Simulation summary

r2SCAN meta-GGA gives Cd<sub>2</sub>Ba (#194) a net magnetic moment of 0.00 μB/formula unit. r2SCAN meta-GGA predicts that gamma-AlLiO<sub>2</sub> has a magnetic moment per formula unit of 0.00 μB. r2SCAN meta-GGA predicts that V<sub>2</sub>KRbF<sub>8</sub> (#59) has a total magnetic moment per formula unit of 0.00 μB. r2SCAN+rVV10 predicts that SnAlLa<sub>5</sub>BaO<sub>2</sub> (#123) has a net moment of 0.00 μB per formula unit. r2SCAN+rVV10 predicts that CaC<sub>4</sub> (#166) has a magnetic moment per formula unit of 0.00 μB. r2SCAN meta-GGA predicts that VHf<sub>2</sub>Mg<sub>2</sub>N<sub>5</sub> (#12) has a magnetic moment of 0.00 μB per formula unit. r2SCAN meta-GGA predicts that Zn<sub>9</sub>CuNi<sub>12</sub>RbSb<sub>2</sub> (#129) has a net moment per formula unit of 0.00 μB. r2SCAN meta-GGA predicts that ZnCd<sub>3</sub>S<sub>4</sub> (#215) has a magnetic moment of 0.00 μB/formula unit.